First-principles data

- monoclinic Y₆SnSb₅ [#12]: r2SCAN+rVV10 unit cell volume (Z = 2) 709.9 Å³
- orthorhombic TiS₅ [#63]: rev-vdW-DF2 unit cell volume (Z = 4) 483.8 Å³, volume per atom 20.16 Å³
- rhombohedral FePd₂Au [#160]: r²SCAN unit cell volume (hexagonal axes, Z = 3) 181.2 Å³
- monoclinic Bi₄Se₂S₃Te [#8]: PET-OMat-S+D3(BJ) (machine-learned potential) unit cell volume 555.9 Å³, number of formula units Z 2
- tetragonal ThCoSi [#109]: r²SCAN unit cell volume 231.5 Å³, number of formula units Z 4, volume per atom 19.29 Å³
- orthorhombic Hf₂Ta₂CN [#65]: r²SCAN unit cell volume (Z = 2) 176.5 Å³
- trigonal Hf₄S₂Se₅Te [#156]: r2SCAN+D3(BJ) unit cell volume (12 atoms) 301.6 Å³
- triclinic TlCdInI₅Br [#1]: optB88-vdW unit cell volume (9 atoms) 362.4 Å³, volume per atom 40.27 Å³
- tetragonal TiNiCu [#107]: EAM (force field) (remark: doubtful: it relaxed to a cell whose proportions differ from the given one's by over 8%) unit cell volume (Z = 2) 81.10 Å³
- monoclinic Na₃AgAu₂C₆ [#12]: r²SCAN unit cell volume (Z = 2) 435.2 Å³
- trigonal cadmium chloride hydroxide (Cd(OH)Cl) [#164]: HSE06+D3 unit cell volume (Z = 2) 119.9 Å³
- trigonal YZn₂Ge₂ [#164]: r²SCAN unit cell volume 100.6 Å³, number of atoms in the cell 5
- tetragonal RuPt₄Pd [#123]: N12 unit cell volume (Z = 1) 88.60 Å³
- orthorhombic ordered In₀.₅Al₀.₅Br₂ [#52]: r²SCAN unit cell volume 834.5 Å³, number of atoms in the cell 24, volume per atom 34.77 Å³
- ZnHg3Te4 [P-43m]: RPBE unit cell volume 292.1 Å³, number of formula units Z 1
- rhombohedral ScInN₂ [#166]: PET-MAD-S 1.6 (machine-learned potential) unit cell volume (hexagonal axes) 142.9 Å³, number of formula units Z 3, volume per atom 11.90 Å³